DFT results

r²SCAN+rVV10 predicts that Rb3CaGe2Cl9 [P-3m1, #164] has an average volume per atom of 29.0 Å3/atom.
r²SCAN+rVV10 gives SrAg2NpBr8 [P-1, #2] an abs(m_spin) on Np (SOC) of 2.83 μB and a total spin magnetic moment with spin-orbit coupling of 2.88 μB per formula unit.
HSE gives Rb2CrBr4 [I4/mmm, #139] (at the lattice parameters of Rb2CrCl4) a frequency of the lowest Γ-point optical mode (negative values denote imaginary frequencies) of 48.13 cm^-1.
r²SCAN gives the (01-12) surface plane of μ-Nb6Co7 [R-3m, #166] (terminated by Nb2Co2 over Co) a local magnetic moment of the topmost Co atoms of 1.83 μB.
r²SCAN+rVV10 predicts that Na2MnHfTe4 [P2/m, #10] has an average volume per atom of 27.9 Å3/atom.
r²SCAN+rVV10 predicts that RbTl2TaSe4 [I-42m, #121] has an average volume per atom of 31.8 Å3/atom.
r²SCAN predicts that LaTa2N4 [Cmcm, #63] has a shear modulus of 149 GPa, an elastic modulus of 372 GPa, a negative ratio of transverse to axial strain of 0.25, a crystal density of 10.6 g/cm3, a B of 251 GPa and an AU of 0.07.
HSE06 + spin-orbit coupling gives Tl3BSe3 [P2_1/m, #11] an intrinsic S(600 K) along the σ_max axis of -299 μV/K, an intrinsic S(900 K) along the σ_max axis of -249 μV/K, an undoped Seebeck coefficient along the second-best conducting direction at 600 K of 196 μV/K, an undoped Seebeck coefficient along the second-best conducting direction at 900 K of 160 μV/K, a Seebeck coeff. (intrinsic, 3rd most conductive direction, 600 K) of -442 μV/K and a Seebeck coeff. (intrinsic, 3rd most conductive direction, 900 K) of -299 μV/K.
HSE predicts that spinel cadmium indate has a calculated minimum direct band gap of 2.608 eV.
r²SCAN+rVV10 gives RbNaHfBr6 [P-31c, #163] a magnitude of CQ(Na) of 0.427 MHz, a maximum sodium nuclear quadrupole resonance (NQR) frequency of 0.213 MHz, a Vzz(Hf) of -1.82 ×10²¹ V/m², an EFG asymmetry (Hf) of 0.00, a magnitude of CQ(Hf) of 149 MHz and a maximum hafnium nuclear quadrupole resonance (NQR) frequency of 31.8 MHz.
r²SCAN+rVV10, quasi-harmonic to first order predicts that Fe3RuS8 [P2/m, #10] has an average linear CTE at 300 K (r2SCAN) of 7.4 ppm/K, an average linear thermal expansion coefficient from 300 to 1000 K calculated with r2SCAN of 8.5 ppm/K, a r2SCAN Grüneisen parameter γ at 300 K of 1.45 and an isochoric temperature derivative of pressure at 300 K from r2SCAN of 3.53 MPa/K.
GGA-PBEsol predicts that Rb4LiI5 [R-3m] has a directional harmonic mean hole mass ⟨1/mh*⟩⁻¹ of 4.735 m_e.